Calculated properties

[r2SCAN+rVV10] PtSr3Sb2 (Pnma, orthorhombic): conventional cell volume (24 atoms) = 752.6 Å³, volume per atom = 31.36 Å³
[MACE-MPA-0 (machine-learned potential)] MgBaO2 (P4/nmm, tetragonal): conventional cell volume = 126.3 Å³, number of formula units Z = 2
[r²SCAN] PdCoGe2Si2 (R3m, rhombohedral): conventional cell volume (hexagonal axes) = 272.5 Å³, number of formula units Z = 3, volume per atom = 15.14 Å³
[r²SCAN] NbPuO6 (R-3, rhombohedral): conventional cell volume (hexagonal axes, 24 atoms) = 344.6 Å³, volume per atom = 14.36 Å³
[r²SCAN] delafossite copper(I) gallium oxide (R-3m, rhombohedral): conventional cell volume (hexagonal axes, 12 atoms) = 130.7 Å³, volume per atom = 10.89 Å³
[r²SCAN] Ni5MgSc6 (Cmmm, orthorhombic): conventional cell volume = 397.0 Å³, number of atoms in the cell = 24
[vdW-DF2] Yb4As2O (I4/mmm, tetragonal): conventional cell volume (Z = 2) = 331.4 Å³, volume per atom = 23.67 Å³
[revTPSS] Hf4BC3 (Pm-3m, cubic): conventional cell volume = 101.2 Å³, number of formula units Z = 1